Simulation summary

| compound | symmetry | functional | bulk modulus [GPa] |
|---|---|---|---|
| Cr2Ru | I4/mmm | PBEsol | 296 |
| TlAlMo2O8 (thallium aluminum molybdate) | P-3m1, trigonal | r2SCAN | 46 |
| Ga2In2N3As | Pm, monoclinic | PBEsol | 116 |
| Bi2Sr2Ba | P-3m1, trigonal | PBEsol | 26 |
| La2BiCuSe5 | Cmc21 | r²SCAN+rVV10 | 70 |
| FeAsO3 | R-3, rhombohedral | r²SCAN+U+rVV10 | 49 |
| Sr4Nb2O9 | P63/m | r2SCAN | 94 |
| InNi7P2 | I4/mmm, tetragonal | r2SCAN | 190 |